1. cadmium tetraphosphide (No. 92): PBEsol conventional cell volume (Z = 4) 401.5 Å³
2. C4H9N7 (No. 11): rVV10 conventional cell volume (Z = 2) 355.6 Å³